rhombohedral Ag6BrClSe6Te2 (space group R3m)
functional: PET-OMAD-S (machine-learned potential)
volume: 27 Å³/atom

orthorhombic Sr3InBi3 intermetallic (space group Pnma)
functional: hybrid DFT (HSE06)
calculated direct gap Eg^dir: 0.12 eV
calculated band gap with SOC: 0.00 eV

CsRbTiBr6 (space group P312)
functional: r2SCAN+rVV10
Ti–Br nearest-neighbor distance: 2.52 Å
Rb–Br nearest-neighbor distance: 3.37 Å
Cs–Br nearest-neighbor distance: 3.56 Å

Ra5SiI5 (space group C2/m)
functional: r2SCAN+rVV10
g(EF): 0.38 per eV per atom

tetragonal SnGe3 (tin germanide) (space group P-4m2), dilute B at the Ge position (B_Ge)
functional: DFT (r2SCAN)
remark: with a chemical potential of 0.0 eV for the replaced atom
ΔH_sol (elemental solute reference): 1.10 eV

AlGaP2O8 (space group Cm), on the lattice of AlGaV2O8
functional: DFT (r2SCAN)
lowest q = 0 optical phonon frequency ν_opt (minus sign if imaginary): -434.3 cm^-1
mean clamped-ion dielectric constant: 3.541
n_avg (long-wavelength limit, mean over directions): 1.882

CaCoP2O7 (space group P-1)
functional: r2SCAN+U and HSE06
εs: 9

triclinic AgO8P2Pu (space group P-1)
functional: DFT (r2SCAN)
hole eff. mass (19° from [111]): 6.5 m_0
hole effective mass mh* at 18° from the b* axis: 7.8 m_0
hole eff. mass (13° from [10−1]): 43 m_0

tetragonal Y5Ru4Rh intermetallic (space group P4/mmm)
functional: DFT (r2SCAN)
Y 4d partial density of states at the Fermi level per eV per Y atom: 0.35
Ru 4d partial density of states at the Fermi level per eV per Ru atom: 0.49
Rh 4d partial density of states at the Fermi level per eV per Rh atom: 0.33

Pd7InSb2 (space group I4/mmm)
functional: DFT (r2SCAN)
calculated band gap with SOC: 0.00 eV

tetragonal Ag4ZnAl3 intermetallic (space group I4/mmm)
functional: DFT (r2SCAN)
ωp: 7.52 eV
root-mean-square Fermi velocity: 11.0 ×10⁵ m/s
resistivity–mean free path product (ρλ): 10.5 ×10⁻¹⁶ Ω m²
minimum plasma energy ħω_p: 7.50 eV
ωp,max: 7.53 eV
figure of merit ρλ along the optimal transport axis: 10.4 ×10⁻¹⁶ Ω m²

Fe0.75Ga1.25O3 (space group R-3c), random substitutional alloy
functional: r2SCAN+U
average first-neighbour Fe–O interatomic distance: 2.03 Å
average first-neighbour Ga–O interatomic distance: 2.00 Å

tetragonal BaAuSn3 intermetallic (space group I4mm)
functional: HSE12+SOC
calculated E_gap: 0.0 eV

hexagonal Al5C3N(0001)/MoSi2-type OsAl2(101) junction
functional: r2SCAN+rVV10
separation work: 2.04 J m-2
closest atomic contact across the interface: 2.01 Å
interface dipole potential step ΔV: -1.24 eV

monoclinic C14H8CuN4S2 (space group C2/c)
functional: r2SCAN+rVV10
formation energy relative to the convex hull: 228 meV per atom
atomization energy per atom: 5.32 eV/atom
D_calc: 1.81 g/cm3

tetragonal FeCo5Zn2 intermetallic (space group I4/mmm), (100) face, d_slab = 3.9 Å
functional: hybrid DFT (HSE06)
remark: doubtful: it includes the strain energy of another functional's geometry
specific surface energy: 1.6 J m-2

C12H8AgN5O3 (space group C2)
functional: HSEsol
calculated direct gap Eg,dir: 3.099 eV

tetragonal Fr2TlFeO4 (francium thallium iron oxide) (space group I-4)
functional: r2SCAN+U
net magnetization: 0.0 μ_B/atom

monoclinic LiO7P2Ti (space group P21)
functional: r2SCAN+U
modulus of rigidity: 44.0 GPa
modulus of elasticity: 109 GPa
ν: 0.23
D_calc: 2.83 g/cm3
bulk modulus B: 59.6 GPa
universal anisotropic index: 1.1

orthorhombic TaNb3N4 (tantalum niobium nitride) (space group Cmm2)
functional: hybrid DFT (HSE06)
remark: doubtful: it includes the strain energy of another functional's geometry
heat of formation: -1.3 eV/atom

Sr5CaCd4 (space group P4/mmm), +2% biaxial strain in the (001) plane, other dimensions held
functional: DFT (LDA)
average DOS within approximately ±0.2 eV of the Fermi level: 0.788 states/eV per atom

TlAg3HfTe4 (space group P-43m)
functional: r2SCAN+rVV10
Tl-site Vzz: 0.00 ×10²¹ V/m²
Ag-site Vzz: -2.98 ×10²¹ V/m²
electric field gradient asymmetry η at the silver nucleus: 0.00
Hf-site Vzz: 0.00 ×10²¹ V/m²
Te-site Vzz: -10.6 ×10²¹ V/m²
electric field gradient asymmetry η at the tellurium nucleus: 0.00

Li4CoO4 (space group P-1)
functional: r2SCAN+U
formation energy relative to the convex hull: 54 meV per atom
D_calc: 2.85 g/cm3

orthorhombic Mg7Bi3N2 (magnesium bismuth nitride) (space group Cmmm)
functional: r2SCAN+rVV10
interband imaginary permittivity ε″ at 3 eV: 12
interband imaginary permittivity ε″ at 5 eV: 8.9

hcp Ca (space group P63/mmc)
functional: OFR2
remark: doubtful
average DOS within approximately ±0.2 eV of the Fermi level: 1.203 states/eV per atom

tetragonal Br2FK (space group P4/mmm)
functional: r2SCAN+rVV10 shifted to the HSE06 gap
RI (long-wavelength limit): 1.87
optical permittivity ε_opt: 3.49
n at 589 nm: 1.95
long-wavelength birefringence: 0.816
birefringence at 589 nm: 0.976
photon energy hν at the 1 per micron onset of direct absorption: 4.07 eV

triclinic As2IrSi3 (space group P1)
functional: DFT (r2SCAN)
phonon free energy at 50 K: 48 meV per atom
phonon free energy at 100 K: 46 meV per atom
phonon free energy at 200 K: 34 meV per atom
phonon free energy at 298 K: 13 meV per atom
phonon free energy at 600 K: -91 meV per atom
phonon free energy at 1000 K: -287 meV per atom

orthorhombic GeS2Sn (space group Pmn21)
functional: r2SCAN+rVV10
formation energy relative to the convex hull: 24 meV per atom
atomization energy per atom: 3.81 eV/atom
D_calc: 4.67 g/cm3
formation energy E_f calculated with spin–orbit coupling (SOC): -0.385 eV/atom

monoclinic Y6Bi5S (yttrium bismuth sulfide) (space group C2/m)
functional: DFT (r2SCAN)
heat of formation: -1.3 eV/atom

trigonal K3Li2PbF9 (potassium lithium lead fluoride) (space group P-3m1)
functional: DFT (r2SCAN)
conduction-band density-of-states effective mass: 1.3 m_0
effective density of states for electrons at room temperature: 3.5e+19 cm^-3
hole effective mass: 5.1 m_0
hole density-of-states effective mass: 10 m_0
valence-band effective DOS at room temperature: 8.3e+20 cm^-3
E(VB) − E(VB−1): 0.00 eV

hexagonal La3FeGa3Ge2 (lanthanum iron gallium germanide) (space group P-62m)
functional: DFT-PBEsol
remark: without LO-TO splitting
top zone-centre optical mode: 183 cm^-1

rhombohedral Zr2Rh3Si (zirconium rhodium silicide) (space group R-3m)
functional: DFT (r2SCAN)
heat of formation: -0.9 eV/atom